Simulation summary

## SrLaGaO4 (I4mm), at 300 K
r²SCAN results
κL,a: 4.1 W m⁻¹ K⁻¹
b-axis lattice thermal conductivity: 4.1 W m⁻¹ K⁻¹
lattice thermal conductivity along [001]: 4.0 W m⁻¹ K⁻¹

## lanthanum aluminum telluride (LaAlTe3) (C2/m), at 300 K
r2SCAN+rVV10 results
κL,a: 1.5 W m⁻¹ K⁻¹
b-axis lattice thermal conductivity: 1.5 W m⁻¹ K⁻¹
lattice thermal conductivity along [001]: 1.7 W m⁻¹ K⁻¹

## ZnInAlTe2Se2 (P1), at 600 K
r2SCAN+rVV10 results
lattice heat conductivity: 2.5 W m⁻¹ K⁻¹
isotope-pure lattice thermal conductivity (LTC): 2.5 W m⁻¹ K⁻¹
phonon thermal conductivity for a grain size of 100 nm: 1.6 W m⁻¹ K⁻¹
thermal diffusivity due to phonons: 1.7 mm²/s
volumetric specific heat at constant volume: 1.43 MJ/(m³ K)
Cv-weighted anharmonic phonon linewidth as % of frequency: 2.5

## manganese palladium oxide (MnPdO4) (C2/m), at 300 K
r2SCAN+U+rVV10 results
κL,a: 44 W m⁻¹ K⁻¹
b-axis lattice thermal conductivity: 200 W m⁻¹ K⁻¹
lattice thermal conductivity along [001]: 150 W m⁻¹ K⁻¹

## HgIn4P4S (R3m), at 300 K
r2SCAN+rVV10 results
lattice heat conductivity: 4.7 W m⁻¹ K⁻¹
isotope-pure lattice thermal conductivity (LTC): 4.7 W m⁻¹ K⁻¹
phonon thermal conductivity for a grain size of 100 nm: 3.5 W m⁻¹ K⁻¹
thermal diffusivity due to phonons: 3.2 mm²/s
volumetric specific heat at constant volume: 1.48 MJ/(m³ K)
Cv-weighted anharmonic phonon linewidth as % of frequency: 1.8

## LiSi2N3 (Cmc21), at 300 K
r²SCAN results
κL,a: 50 W m⁻¹ K⁻¹
b-axis lattice thermal conductivity: 70 W m⁻¹ K⁻¹
lattice thermal conductivity along [001]: 67 W m⁻¹ K⁻¹

## ordered Sr0.5Ca0.5As (P-62m), at 600 K
r2SCAN+rVV10 results
κL,a: 2.1 W m⁻¹ K⁻¹
b-axis lattice thermal conductivity: 2.1 W m⁻¹ K⁻¹
lattice thermal conductivity along [001]: 2.1 W m⁻¹ K⁻¹

## calcium molybdenum oxide (Ca2MoO4) (Pbca), at 600 K
r2SCAN+U results
lattice heat conductivity: 3.2 W m⁻¹ K⁻¹
isotope-pure lattice thermal conductivity (LTC): 3.2 W m⁻¹ K⁻¹
phonon thermal conductivity for a grain size of 100 nm: 2.7 W m⁻¹ K⁻¹
thermal diffusivity due to phonons: 1.1 mm²/s
volumetric specific heat at constant volume: 2.95 MJ/(m³ K)
Cv-weighted anharmonic phonon linewidth as % of frequency: 4.6

## barium gadolinium sulfide (BaGd2S4) (Pnma), at 300 K
r2SCAN+rVV10 results
lattice heat conductivity: 3.2 W m⁻¹ K⁻¹
isotope-pure lattice thermal conductivity (LTC): 3.3 W m⁻¹ K⁻¹
phonon thermal conductivity for a grain size of 100 nm: 2.1 W m⁻¹ K⁻¹
thermal diffusivity due to phonons: 2.2 mm²/s
volumetric specific heat at constant volume: 1.49 MJ/(m³ K)
Cv-weighted anharmonic phonon linewidth as % of frequency: 1.8

## Cu3Mg2SbO6 (R-3c), at 600 K
r²SCAN results
κL,a: 5.9 W m⁻¹ K⁻¹
b-axis lattice thermal conductivity: 5.9 W m⁻¹ K⁻¹
lattice thermal conductivity along [001]: 7.5 W m⁻¹ K⁻¹

## orthorhombic-I ZrO2, at 300 K
r²SCAN results
κL,a: 12 W m⁻¹ K⁻¹
b-axis lattice thermal conductivity: 9.4 W m⁻¹ K⁻¹
lattice thermal conductivity along [001]: 12 W m⁻¹ K⁻¹
experiment: ZrO2 (cubic, Fm-3m): thermal conductivity 2 W/(m K) (ceramic); ZrO2 (phase not stated): thermal conductivity 2.1 W/(m K) (ceramic, 298 K)

## perovskite TmCoO3, at 300 K
r2SCAN+U results
lattice heat conductivity: 11 W m⁻¹ K⁻¹
isotope-pure lattice thermal conductivity (LTC): 11 W m⁻¹ K⁻¹
phonon thermal conductivity for a grain size of 100 nm: 6.2 W m⁻¹ K⁻¹
thermal diffusivity due to phonons: 3.5 mm²/s
volumetric specific heat at constant volume: 3.09 MJ/(m³ K)
Cv-weighted anharmonic phonon linewidth as % of frequency: 1.3

## barium silver gold oxide (Ba4AgAuO6) (Cmcm), at 300 K
r²SCAN results
κL,a: 3.2 W m⁻¹ K⁻¹
b-axis lattice thermal conductivity: 2.6 W m⁻¹ K⁻¹
lattice thermal conductivity along [001]: 2.4 W m⁻¹ K⁻¹

## ordered Ba1.5Sr0.5Si (Pmc2_1), at 300 K
r²SCAN results
lattice heat conductivity: 0.89 W m⁻¹ K⁻¹
isotope-pure lattice thermal conductivity (LTC): 0.89 W m⁻¹ K⁻¹
phonon thermal conductivity for a grain size of 100 nm: 0.70 W m⁻¹ K⁻¹
thermal diffusivity due to phonons: 0.83 mm²/s
volumetric specific heat at constant volume: 1.07 MJ/(m³ K)
Cv-weighted anharmonic phonon linewidth as % of frequency: 3.1

## barium platinum titanium oxide (Ba6PtTi5O18) (P3m1), at 600 K
r²SCAN results
κL,a: 1.6 W m⁻¹ K⁻¹
b-axis lattice thermal conductivity: 1.6 W m⁻¹ K⁻¹
lattice thermal conductivity along [001]: 1.6 W m⁻¹ K⁻¹

## sodium platinum carbide (Na2PtC2) (P-3m1), at 300 K
r²SCAN results
κL,a: 2.2 W m⁻¹ K⁻¹
b-axis lattice thermal conductivity: 2.2 W m⁻¹ K⁻¹
lattice thermal conductivity along [001]: 22 W m⁻¹ K⁻¹